Computed values

r²SCAN+rVV10 gives BaTe [P63/mmc] a volume of the conventional unit cell of 174.6 Å³ and a number of atoms in the cell of 4.
revPBE gives L12 Fe₃Pt [Pm3̄m] a volume of the unit cell (4 atoms) of 53.64 Å³.
r2SCAN predicts that orthorhombic MnFeP [Pnma] has a volume of the unit cell of 139.0 Å³ and a number of formula units Z of 4.
PBEsol gives PtCo2Cu3 [Pm] a volume of the unit cell (Z = 1) of 70.93 Å³.
r2SCAN predicts that Zr6Sn2C5 [P-3m1] has a unit cell volume (Z = 1) of 203.3 Å³ and a volume per atom of 15.64 Å³.
r²SCAN+rVV10 predicts that Ba₄AsNTe [I4mm] has a volume of the conventional unit cell (Z = 2) of 480.9 Å³ and a volume per atom of 34.35 Å³.
r²SCAN+D4 gives rhombohedral Bi [R-3m] a unit cell volume (hexagonal axes) of 214.6 Å³ and a number of atoms in the cell of 6.
PET-OMat-S+D3(BJ) (machine-learned potential) predicts that Cs₂TiClBr₅ [I4mm] has a unit cell volume (18 atoms) of 604.3 Å³ and a volume per atom of 33.57 Å³.